CH5ClN6 [No. 14] | hybrid DFT (HSE06) | calculated least direct gap: 5.47 eV | calculated band gap with spin-orbit coupling: 5.47 eV
Na3CeU2N6 [C2/m] | DFT (r2SCAN) | nearest neighbours (U–N): 2.14 Å | nearest neighbours (Ce–N): 2.37 Å | nearest neighbours (Na–N): 2.56 Å
YLa2Sr3Te6 [No. 12] | r2SCAN+rVV10 | field gradient Vzz (La): -0.33 ×10²¹ V/m² | field gradient's asymmetry (La): 0.77 | quadrupole coupling size (La): 1.64 MHz | highest NQR line (La): 0.329 MHz | field gradient Vzz (Y): -0.88 ×10²¹ V/m² | field gradient's asymmetry (Y): 0.03
hafnium molybdate (HfMo2O8) [No. 163] | r2SCAN+rVV10 | bulk modulus: 35 GPa
Au4Pd3Mg2 [No. 12] | DFT (r2SCAN) | mean interband ε2 from 800 to 2500 nm: 33
TlCs2Cl3 [No. 71], biaxial ε_∥ = -0.75%, (001) plane | hybrid DFT (HSE06) | lowest optical phonon at the zone centre (negative if imaginary): -44.30 cm⁻¹
HfCuTlS3 [No. 63] | DFT (r2SCAN) | elastic constant (C11): 124 GPa | elastic constant (C12): 23.4 GPa | elastic constant (C13): 19.9 GPa | elastic constant (C22): 57.9 GPa | elastic constant (C23): 22.7 GPa | elastic constant (C33): 151 GPa
TiTaSi [No. 125], SL with (m, n) = (2, 2) | r2SCAN+SOC | volume: 16 Å³ per atom
MoZnN2 [No. 186] | r2SCAN with spin–orbit coupling (remark: The undoped crystal's own electrons and holes change the coefficient by 10 μV/K or more up to 10¹⁹ per cm³ at 300 K, up to 10²⁰ at 600 K and up to 10²⁰ at 900 K, and the second set's often at heavier doping and lower temperature too. Those values, of which some even have their sign reversed, hang on the gap, and on giving electrons and holes the same relaxation time. r2SCAN usually makes a gap too narrow. HSE06 gives these bands a gap of 0.53 eV) | undoped conductivity over relaxation time (a, 300 K): 0.51 ×10¹⁸ per Ω m s | undoped conductivity over relaxation time (a, 600 K): 2.5 ×10¹⁸ per Ω m s | undoped conductivity over relaxation time (a, 900 K): 5.4 ×10¹⁸ per Ω m s | undoped conductivity over relaxation time (c, 300 K): 0.86 ×10¹⁸ per Ω m s | undoped conductivity over relaxation time (c, 600 K): 4.1 ×10¹⁸ per Ω m s | undoped conductivity over relaxation time (c, 900 K): 9.1 ×10¹⁸ per Ω m s
Al3InN2Sb2 [No. 160] | PET-OMAD-S (machine-learned potential) | lowest optical phonon at the zone centre (negative if imaginary): 17.69 cm⁻¹
MgGa2Se4 [I-4], electrons | HSE06 with spin–orbit coupling | highest power factor over relaxation time (with a coefficient of at least 100 microvolt per K, 600 K): 4.9 ×10¹⁰ W/(m K² s) | highest power factor over relaxation time (with a coefficient of at least 100 microvolt per K, 900 K): 9.9 ×10¹⁰ W/(m K² s)
V3MnO9 [No. 15] | r2SCAN+U shifted to the HSE06 gap | calculated onset above band gap: 0.03 eV | onset of direct absorption at 10 per μm: 3.66 eV | direct absorption at 589 nm: 0.00 per μm | efficiency of an ideal solar cell 0.5 μm thick by direct absorption: 8.1 %